DFT results

According to r2SCAN, Li₂BiInF₆ (C222₁) has a volume of the unit cell of 580.4 Å³ and a number of formula units Z of 4.
At the r2SCAN level, face-centered tetragonal In shows a volume of the unit cell of 52.50 Å³, a number of atoms in the cell of 2 and a volume per atom of 26.25 Å³.
At the rigid-ion Morse (force field) level, Li₂MgSi₂O₆ (R3̄) shows a volume of the unit cell (hexagonal axes, 33 atoms) of 312.6 Å³ and a volume per atom of 9.474 Å³.
At the MS2 level, CrGa₄ (Im3̄m) shows a volume of the unit cell of 170.2 Å³ and a number of atoms in the cell of 10.
According to SevenNet-0 (machine-learned potential), Pb2TaSnO6 (P4/mmm) has a volume of the unit cell (10 atoms) of 139.9 Å³.
At the r2SCAN level, Ta₂V₄Co₃C₃ (C2/c) shows a volume of the unit cell (48 atoms) of 546.7 Å³ and a volume per atom of 11.39 Å³.
At the MACE-MPA-0 (machine-learned potential) level, B₃P₂Sb (Imm2) shows a volume of the unit cell (Z = 2) of 165.3 Å³.
According to SevenNet-l3i5 (machine-learned potential), AlB2-type LuB₂ (P6/mmm) has a volume of the unit cell (Z = 1) of 33.84 Å³.
At the AM05 level, NbVMo₂ (P4/mmm) shows a volume of the unit cell of 60.70 Å³ and a number of atoms in the cell of 4.
At the BLYP level, Ru shows a volume of the unit cell of 28.84 Å³ and a number of atoms in the cell of 2.
At the r2SCAN level, La3SbO4(OH) (R3m) shows a volume of the unit cell (hexagonal axes, Z = 6) of 1067 Å³.
According to PBEsol, HfSb (P213) has a volume of the unit cell (Z = 4) of 172.0 Å³.